DFT results

At the GGA-PBEsol level, NbRe3 (P4/mmm) shows a conventional cell volume (4 atoms) of 60.94 Å³.
According to r2SCAN+U, MnNb2O7 (C2/c, #15) has a conventional cell volume of 442.0 Å³ and a number of formula units Z of 4.
According to r²SCAN, Ta2PtC (P63/mmc, #194) has a conventional cell volume (8 atoms) of 113.3 Å³.
At the EAM (force field) level, Ti4Mo3 (Cm, #8) shows a conventional cell volume (Z = 2) of 233.0 Å³.
According to PET-OMAD-S (machine-learned potential), ScIrBi (F-43m, #216) has a conventional cell volume (Z = 4) of 261.9 Å³.
At the LDA level, Sn3CdO4 (P4mm) shows a conventional cell volume (8 atoms) of 129.2 Å³ and a volume per atom of 16.15 Å³.
According to r²SCAN, Mg4ZnO5 (C2/m) has a conventional cell volume of 187.6 Å³ and a number of atoms in the cell of 20.
According to r²SCAN, ScVNi6 (P63/mmc, #194) has a conventional cell volume (16 atoms) of 183.8 Å³.
At the GGA-PBEsol level, WV3O8 (P2/m, #10) shows a conventional cell volume of 121.1 Å³ and a number of formula units Z of 1.
According to HSE, lithium orthoniobate (Li3NbO4) (I-42m, #121) has a conventional cell volume of 181.9 Å³, a number of formula units Z of 2 and a volume per atom of 11.37 Å³.
At the GGA-PBEsol level, La4Sc2O9 (P3m1, #156) shows a conventional cell volume (Z = 1) of 215.0 Å³.
According to r²SCAN, CaTlInBrCl3 (Cm, #8) has a conventional cell volume of 455.4 Å³, a number of atoms in the cell of 14 and a volume per atom of 32.53 Å³.
According to SevenNet-0 (machine-learned potential), Sr2FePtO6 (R-3) has a conventional cell volume (hexagonal axes, Z = 3) of 376.9 Å³ and a volume per atom of 12.56 Å³.
According to PET-OMAD-S (machine-learned potential), Cd6Zn2Se5Te3 (P3m1) has a conventional cell volume of 461.7 Å³ and a number of atoms in the cell of 16.
At the GGA-PBEsol level, MoTi4C5 (I4/m, #87) shows a conventional cell volume of 197.7 Å³ and a number of formula units Z of 2.
According to r²SCAN, MgHf4Ir5 (P4/mmm, #123) has a conventional cell volume of 169.9 Å³ and a number of atoms in the cell of 10.